| Crystal | Theory | Remark | Film-normal component of the film material's bulk static dielectric tensor | Optical permittivity ε_opt of the film material (bulk crystal, along the film normal) |
|---|---|---|---|---|
| nickel disilicide (111) covered by calcium fluoride (111) | r²SCAN+rVV10 | this method missed its lab check | 7.05 | 2.20 |